Task: estimate the r²SCAN result for AlGaPt2Ti2 (No. 187).
Answer: largest spin moment within a sphere 0.43 μB

Task: estimate the r2SCAN+U+rVV10 result for TlNiVBr6 (C2).
Answer: band centre from the valence band top (filled shells, V 3d) -1.71 eV, electrons per atom (filled shells, Br 4p) 5.4 and band centre from the valence band top (filled shells, Br 4p) -2.12 eV

Task: estimate the r²SCAN result for Zn_{Co} in CoFe5 (No. 164) (25% Zn doping).
Answer: lattice constant a 2.518 Å, lattice constant c 26.24 Å and change in volume per atom 21.59 %

Task: estimate the r²SCAN result for LaPRu2Sn (No. 129).
Answer: electrons per atom (filled shells, Sn 5s) 1.3, band centre from the Fermi level (filled shells, Sn 5s) -8.13 eV, electrons per atom (filled shells, Sn 5p) 2.6, band centre from the Fermi level (filled shells, Sn 5p) -3.73 eV, electrons per atom (filled shells, P 3p) 3.4 and band centre from the Fermi level (filled shells, P 3p) -4.82 eV

Task: estimate the r²SCAN result for Cu2Sc3Y2 (No. 12).
Answer: volume 23 Å³ per atom

Task: estimate the PBEsol result for the (11-20) surface of NiSnBi (R-3m) (4.2 Å film).
Answer: work function 4.3 eV

Task: estimate the r²SCAN result for PPbS2Ta2 (No. 187).
Answer: density 9.27 g/cm³, energy above competing phases 2 meV/atom, cohesive energy 5.69 eV/atom and states at Fermi level 0.22 per eV per atom

Task: estimate the r2SCAN shifted to the HSE06 gap result for KMnO8Se2 (No. 2).
Answer: refractive index at 589 nm (at 23° from c) 1.76, refractive index at 589 nm (at 32° from a) 1.79 and refractive index at 589 nm (at 59° from b) 1.86

Task: estimate the PBEsol result for In3Mg2Y (No. 47).
Answer: energy of formation -0.3 eV per atom

Task: estimate the r2SCAN+rVV10 with HSE06 band edges result for ferroelectric orthorhombic ZrO2(110) grown on cubic CdS(110).
Answer: valence offset (film less substrate) -1.30 eV and conduction offset (film less substrate) 2.10 eV

Q: What does r2SCAN + spin-orbit coupling give for Li2S6Sc2Zr (No. 12)?
A: The valence split off energy is 0.10 eV, the valence spin splitting is 0.00 meV, the valence spin splitting coefficient α is 0.00 eV Å, the conduction spin splitting is 0.00 meV and the conduction spin splitting coefficient α is 0.00 eV Å.

Task: estimate the HSE06 result for Rh2O3(II)-type In2O3.
Answer: calculated least direct gap 2.53 eV, calculated band gap with spin-orbit coupling 2.53 eV, density 7.52 g/cm³ and energy above competing phases 51 meV/atom
When In2O3 (Ia-3) is measured, the density is 7.2 g/cm³. When In2O3 (cubic, Ia-3) is measured, the band gap is 2.8 eV and the band gap is 2.8 eV (direct).

Task: estimate the PBEsol result for O8SiSn3 (No. 5).
Answer: density 3.337 g/cm³, mean distance to the nearest neighbour 1.814 Å, lattice constant a 5.391 Å, lattice constant b 13.37 Å, lattice constant c 7.561 Å and β of the conventional cell 110.7 °

Task: estimate the r²SCAN result for the (101) facet of Cu2O2Sr (No. 141) (outermost layer half a layer of Cu, subsurface SrO).
Answer: filled surface states above valence top 0.22 eV, empty surface states below conduction bottom 0.68 eV and tensile surface stress averaged over directions 0.7 N/m

Task: estimate the r²SCAN result for Au9Mg2Zn (No. 123).
Answer: resistivity times mean free path along worst axis 9.78 ×10⁻¹⁶ Ω m²

Q: What does r²SCAN give for Cr2Ga (No. 139)?
A: The density is 7.07 g/cm³, the energy above competing phases is 9 meV/atom, the cohesive energy is 3.34 eV/atom and the states at Fermi level is 0.23 per eV per atom.

Task: estimate the r2SCAN+rVV10 with HSE06 band edges result for cubic CsCl(100) grown on rock-salt NiO(100).
Answer: valence offset (film less substrate) -2.71 eV and conduction offset (film less substrate) -0.74 eV

Q: What does r2SCAN + spin-orbit coupling give for hole carriers in FePSe (No. 14) (remark: The undoped crystal's own electrons and holes change the coefficient by 10 μV/K or more up to 10¹⁹ per cm³ at 900 K, and the second set's often at heavier doping and lower temperature too. Those values, of which some even have their sign reversed, hang on the gap, and on giving electrons and holes the same relaxation time. r2SCAN usually makes a gap too narrow)?
A: The Seebeck coefficient at 900 K (doping 1e+18 per cm³) is -68 μV/K, the Seebeck coefficient at 900 K (doping 1e+19 per cm³) is 584 μV/K, the Seebeck coefficient at 900 K (doping 1e+20 per cm³) is 473 μV/K and the Seebeck coefficient at 900 K (doping 1e+21 per cm³) is 275 μV/K.

Q: What does r²SCAN give for KNaBeH4 (P63)?
A: The distance to the next valence band is 0.00 eV.

Q: What does r²SCAN give for the (110) facet of HoRh (No. 221) (outermost layer HoRh, subsurface HoRh)?
A: The work function is 3.7 eV.

Q: What does revPBE+D3 give for S4Tl3V (No. 217)?
A: The lattice constant a is 7.477 Å.
As measured, it has a = 7.497 Å (cubic).

Q: What does r2SCAN+rVV10 give for the ZrSiO4(100)–Ir(001) interface (remark: this method failed a lab check: a work of adhesion's change between two substrates)?
A: The work of separation is 1.27 J/m², the work of adhesion (at most twice the metal's surface energy) is 1.27 J/m² and the contact angle is 130 degrees.

Task: estimate the r²SCAN result for IrMgPtZn (No. 216).
Answer: elastic constant (C11) 251 GPa, elastic constant (C12) 147 GPa and elastic constant (C44) 114 GPa

Task: estimate the r²SCAN result for AsBaRh2Sn (No. 107) (remark: metallic, and in good metals electrons carry most of the heat).
Answer: bulk over shear modulus 1.89, longitudinal sound speed 3.89 km/s, transverse sound speed 2.17 km/s, mean sound speed 2.41 km/s, Debye temperature 251 K and minimum lattice thermal conductivity 0.56 W/(m K)